Crystal & Symmetry & Functional & Result \\
\hline
tetragonal Ti₄Fe₃Pt & P4/mmm, #123 & r2SCAN meta-GGA & Fermi-level density of states g(EF) in the presence of SOC 0.56 per eV per atom; E_coh (SOC) 5.12 eV/atom \\
Nd2Re3B6 & C2/c & r2SCAN meta-GGA & Fermi-level density of states g(EF) in the presence of SOC 0.38 per eV per atom \\
tetragonal Sr₂Pt₄GaSn₃ & P4̄m2, #115 & r2SCAN meta-GGA & Fermi-level density of states g(EF) in the presence of SOC 0.52 per eV per atom \\
monoclinic Pd₆Au₂Bi & C2/m, #12 & r2SCAN meta-GGA & Fermi-level density of states g(EF) in the presence of SOC 0.50 per eV per atom \\
cubic TaFeRhGa & F4̄3m, #216 & r2SCAN meta-GGA & Fermi-level density of states g(EF) in the presence of SOC 0.31 per eV per atom \\
Ir2InB & Imm2 & r2SCAN meta-GGA & Fermi-level density of states g(EF) in the presence of SOC 0.39 per eV per atom \\
monoclinic HfTi₂Pd₄As₄ & Pm, #6 & r2SCAN meta-GGA & Fermi-level density of states g(EF) in the presence of SOC 0.14 per eV per atom \\
SrAu2In2 & I4/mmm & r2SCAN meta-GGA & Fermi-level density of states g(EF) in the presence of SOC 0.48 per eV per atom \\
Ca2Au3InGa4 & P-4m2 & r2SCAN meta-GGA & Fermi-level density of states g(EF) in the presence of SOC 0.38 per eV per atom \\
monoclinic Au₂Bi₃ & P2₁/m, #11 & r²SCAN+rVV10 & Fermi-level density of states g(EF) in the presence of SOC 0.42 per eV per atom \\
orthorhombic NiIr & Pmmn, #59 & r2SCAN meta-GGA & Fermi-level density of states g(EF) in the presence of SOC 1.03 per eV per atom; E_coh (SOC) 5.45 eV/atom \\
tetragonal VW₃Cr₄ & P4/mmm, #123 & r2SCAN meta-GGA & Fermi-level density of states g(EF) in the presence of SOC 0.34 per eV per atom; E_coh (SOC) 5.07 eV/atom \\